Computed values

r2SCAN+rVV10 predicts that KCu(OH)₂ [P2₁/c, no. 14] has a net magnetization of 0.00 Bohr magnetons per atom. rev-vdW-DF2 predicts that IBr [Cmcm] has an E_form of -0.06 eV per atom. As measured, IBr (Cmc21) has a formation enthalpy of -10.5 kJ/mol (298 K). r2SCAN predicts that LiIn2SbO6 [R3] has a density ρ of 6.36 g/cm³, a ΔE vs. competing phases of 51 meV/atom and an atomization energy per atom of 4.41 eV per atom. PBEsol predicts that hafnon (HfSiO₄) (at 6 GPa) has a bulk modulus K of 259 GPa.